r²SCAN+rVV10 predicts that orthorhombic Rb₂Mg₃Te₄ [C222] has a unit cell volume (18 atoms) of 634.3 Å³.
DFT (r2SCAN) predicts that In3AuO6 [P-1] has a conventional cell volume (Z = 1) of 123.6 Å³.
DFT (r2SCAN) gives Ru3RhAu4 [C222] a unit cell volume (Z = 2) of 245.8 Å³.
MEAM (force field) predicts that Mn3Co2Ni [P4/mmm] has a cell volume (6 atoms) of 68.73 Å³.